K₂AgVS₄ (Fddd, No. 70), hole carriers
functional: r²SCAN with spin–orbit coupling
600 K Seebeck coefficient when doped to 1e+18 carriers per cubic centimeter: 692 μV/K
600 K Seebeck coefficient when doped to 1e+19 carriers per cubic centimeter: 494 μV/K
600 K Seebeck coefficient when doped to 1e+20 carriers per cubic centimeter: 299 μV/K
600 K Seebeck coefficient when doped to 1e+21 carriers per cubic centimeter: 130 μV/K

Ta₈N (P4₂/mnm, No. 136)
functional: r2SCAN
imaginary part of the interband dielectric function at 3 eV: 14
imaginary part of the interband dielectric function at 5 eV: 14